{"formula": "CsCd2MnBr8", "sg": "P-1, #2", "xc": "r2SCAN+U+rVV10", "electrons per atom (filled shells, Br 4p)": 5.5, "band centre from the valence band top (filled shells, Br 4p) [eV]": -1.71}
{"formula": "Ba2Zn2SiGe", "sg": "P-6m2, #187", "xc": "MACE-MPA-0 (machine-learned potential)", "remark": "without LO-TO splitting", "highest zone-center phonon frequency [cm-1]": 205}
{"formula": "Ag5Al4", "sg": "I4/mmm, #139", "xc": "EAM (force field)", "shear modulus (Hill average) [GPa]": 30.84, "Young's modulus (Hill average) [GPa]": 84.22, "elastic constant C11 [GPa]": 152.8, "elastic constant C12 [GPa]": 69.31, "elastic constant C13 [GPa]": 91.04, "elastic constant C33 [GPa]": 131.5}
{"formula": "ZrIn2(001) surface", "sg": "I41/amd, #141", "case": "d_slab = 6.8 Å", "xc": "LDA", "work function [eV]": 4.25}
{"formula": "Mo3WReS9Te", "sg": "Cm", "xc": "r2SCAN+D3(BJ)", "density of states within about 0.4 eV of the Fermi level [states/eV per atom]": 0.377, "spin polarisation near the Fermi level [%]": 10.37, "largest spin moment on one atom [μB]": 0.438, "energy of mixing from Mo4ReS9Te and W4ReS9Te in the Cm structure [meV/atom]": -3.939}
{"formula": "K6Pb2O5(12-2) surface", "sg": "P-1, #2", "case": "O-terminated, with K6Pb2O4 beneath, from the bulk band edges", "xc": "HSE06", "surface electron affinity [eV]": 0.60}
{"formula": "LaSn2Ge", "sg": "P4/mmm, #123", "xc": "r2SCAN", "remark": "metallic, and in good metals electrons carry most of the heat", "bulk over shear modulus": 1.98, "longitudinal sound speed [km/s]": 3.82, "transverse sound speed [km/s]": 2.10, "mean sound speed [km/s]": 2.34, "Debye temperature [K]": 236, "minimum lattice thermal conductivity [W/(m K)]": 0.51}
{"formula": "Al2GeO4(OH)2", "sg": "C2/c", "xc": "r2SCAN", "energy above hull [meV/atom]": 7, "cohesive energy [eV/atom]": 5.28, "density [g/cm³]": 3.81}